DFT (PBEsol) predicts that Ti3GaN4 (Pm-3m) has a mean linear thermal expansion coefficient at 300 K of 8.211 10⁻⁶/K, a mean Grüneisen parameter at 300 K of 1.933, a heat capacity at constant pressure at 300 K of 157.36 J/(mol K) and an entropy at 298.15 K of 140.32 J/(mol K).
r2SCAN meta-GGA predicts that Ba3CuSi2 (Pnma) has an energy above hull of 100 meV/atom, a cohesive energy of 3.54 eV/atom, a states at Fermi level of 0.57 per eV per atom, an unenhanced Sommerfeld coefficient of 8.10 mJ/(mol K²) and a density of 4.51 g/cm³.
r2SCAN meta-GGA gives hexagonal BaN₂Pu (P6₃/mmc, No. 194) an energy above hull of 0.0 meV/atom, a cohesive energy of 4.91 eV/atom, a states at Fermi level of 0.03 per eV per atom, an unenhanced Sommerfeld coefficient of 0.28 mJ/(mol K²), a density of 9.54 g/cm³ and a formation energy with spin-orbit coupling of -1.239 eV/atom.
r2SCAN meta-GGA gives Ni₁₃In₉:Zn,Pb (3 Zn_Ni per 13 Ni sites, 2 Pb_In per 9 In sites) (remark: it fails the test of stability) a volume change on forming from the elements of -13.46 %, a heat of formation of -0.0760 eV/atom and an energy above competing phases of 0.1347 eV/atom.
r2SCAN meta-GGA predicts that orthorhombic Al₂AuGaLa (Imm2, No. 44) has an energy above hull of 31 meV/atom, a cohesive energy of 4.18 eV/atom, a states at Fermi level of 0.24 per eV per atom, an unenhanced Sommerfeld coefficient of 2.85 mJ/(mol K²), a density of 7.37 g/cm³ and a formation energy with spin-orbit coupling of -0.727 eV/atom.
r²SCAN+rVV10 predicts that Si₀.₅₁Li₀.₃₃B₀.₁₆O₁.₄₂₅ glass (remark: a learned potential made the glass) has a vibrational entropy at 300 K of 1.73 k_B per atom and a zero-point energy of 102 meV/atom.
r2SCAN meta-GGA gives orthorhombic B₄Ca₂Ru₅ (Fmmm, No. 69) an energy above hull of 34 meV/atom, a cohesive energy of 5.84 eV/atom, a states at Fermi level of 0.53 per eV per atom, an unenhanced Sommerfeld coefficient of 13.6 mJ/(mol K²) and a density of 6.87 g/cm³.
PET-MAD, harmonic, on a structure that the potential relaxed and DFT didn't predicts that monoclinic AlBiSc₂Te₅ (Pm, No. 6) has a ratio of the lowest phonon gap's upper edge to its lower (1 if there is no gap) by a learned potential of 1.09, a zero-point energy by a learned potential of 24.4 meV per atom and a vibrational entropy at 298 K by a learned potential of 375.3 J/(mol K).
r2SCAN meta-GGA predicts that LaPdGa4 (Cmcm) has an energy above hull of 64 meV/atom, a cohesive energy of 3.88 eV/atom, a states at Fermi level of 0.30 per eV per atom, an unenhanced Sommerfeld coefficient of 4.20 mJ/(mol K²) and a density of 7.51 g/cm³.
r²SCAN+rVV10 predicts that Nb₀.₄Hf₀.₃La₀.₂Ti₀.₁O₂.₁ glass (remark: a learned potential made the glass) has a vibrational entropy at 300 K of 2.47 k_B per atom and a zero-point energy of 67.6 meV/atom.
r2SCAN meta-GGA gives orthorhombic C₂CrU (Pnma, No. 62) an energy above hull of 15 meV/atom, a cohesive energy of 6.25 eV/atom, a states at Fermi level of 0.42 per eV per atom, an unenhanced Sommerfeld coefficient of 4.00 mJ/(mol K²), a density of 11.12 g/cm³ and a formation energy with spin-orbit coupling of -0.259 eV/atom.
r2SCAN meta-GGA gives monoclinic AuHfPd (C2/m, No. 12) an energy above hull of 12 meV/atom, a cohesive energy of 5.42 eV/atom, a states at Fermi level of 0.31 per eV per atom, an unenhanced Sommerfeld coefficient of 2.19 mJ/(mol K²), a density of 15.19 g/cm³ and a formation energy with spin-orbit coupling of -0.815 eV/atom.
r²SCAN, harmonic gives monoclinic HHoS₂ (P2₁/m, No. 11) a ratio of the lowest phonon gap's upper edge to its lower (1 if there is no gap) by r2SCAN of 4.36, a zero-point energy by r2SCAN of 81.7 meV per atom and a vibrational entropy at 298 K by r2SCAN of 104.8 J/(mol K).
r2SCAN meta-GGA predicts that triclinic Al₂Ga₃Zn₃ (P-1, No. 2) has an energy above hull of 84 meV/atom, a cohesive energy of 2.43 eV/atom, a states at Fermi level of 0.32 per eV per atom, an unenhanced Sommerfeld coefficient of 6.08 mJ/(mol K²) and a density of 5.87 g/cm³.
r2SCAN meta-GGA gives orthorhombic In₂La₈Sc (Immm, No. 71) an energy above hull of 85 meV/atom, a cohesive energy of 3.86 eV/atom, a states at Fermi level of 1.03 per eV per atom, an unenhanced Sommerfeld coefficient of 26.7 mJ/(mol K²) and a density of 6.10 g/cm³.
PBEsol+DMFT predicts that ZnTi2O4 (Fd-3m) has an electronic heat capacity coefficient γ of 24.717 mJ/(mol K²).
r2SCAN meta-GGA predicts that YNi2Sn3 (I4/mmm) has an energy above hull of 31 meV/atom, a cohesive energy of 4.31 eV/atom, a states at Fermi level of 0.47 per eV per atom, an unenhanced Sommerfeld coefficient of 6.60 mJ/(mol K²), a density of 7.58 g/cm³ and a formation energy with spin-orbit coupling of -0.438 eV/atom.
r2SCAN meta-GGA predicts that cubic Cu₆Sc₁₂Sn (Im-3, No. 204) has an energy above hull of 44 meV/atom, a cohesive energy of 4.19 eV/atom, a states at Fermi level of 0.88 per eV per atom, an unenhanced Sommerfeld coefficient of 39.3 mJ/(mol K²), a density of 4.50 g/cm³ and a formation energy with spin-orbit coupling of -0.250 eV/atom.
r2SCAN meta-GGA predicts that monoclinic MgPdZn₃ (P2₁/m, No. 11) has an energy above hull of 86 meV/atom, a cohesive energy of 2.35 eV/atom, a states at Fermi level of 0.23 per eV per atom, an unenhanced Sommerfeld coefficient of 2.70 mJ/(mol K²) and a density of 6.90 g/cm³.
PBEsol+DMFT predicts that tetragonal GaPPd₂Sr (I4mm, No. 107) has an electronic heat capacity coefficient γ of 4.995 mJ/(mol K²).
PBEsol+DMFT gives rhombohedral Co₄Cu₃Ni (R-3m, No. 166) (pressure: 7.5 GPa) an electronic heat capacity coefficient γ of 121.76 mJ/(mol K²).
r²SCAN+rVV10 gives orthorhombic As₇Rb₄Zn₇ (Cmcm, No. 63) an energy above hull of 12 meV/atom, a cohesive energy of 2.48 eV/atom, a states at Fermi level of 0.10 per eV per atom, an unenhanced Sommerfeld coefficient of 4.1 mJ/(mol K²) and a density of 4.93 g/cm³.
harmonic phonons (r²SCAN+U, with PBEsol+U's Born charges) gives monoclinic As₂KLiMnO₆ (P2₁, No. 4) a ratio of the lowest phonon gap's upper edge to its lower (1 if there is no gap) by r2SCAN+U of 1.03, a zero-point energy by r2SCAN+U of 64.8 meV per atom, a vibrational entropy at 298 K by r2SCAN+U of 256 J/(mol K) and a harmonic heat capacity at 298 K by r2SCAN+U of 210 J/(mol K).
PBEsol+DMFT gives orthorhombic CN₃NbZr₃ (Amm2, No. 38) an electronic heat capacity coefficient γ of 6.176 mJ/(mol K²).